1. Pd₂AsTe in P2₁/c, substitutional Ge impurity at the As site, 1 out of 8: DFT (PBEsol) substitution energy -0.31 eV
2. ordered Ga₀.₆Al₀.₄As₀.₆Sb₀.₄ in C2, substitutional Se impurity at the As site (next to 4 Al), 1 out of 9: r²SCAN+D3(BJ)-ATM+SOC (remark: doubtful: it includes the strain energy of another functional's geometry) substitution energy 0.51 eV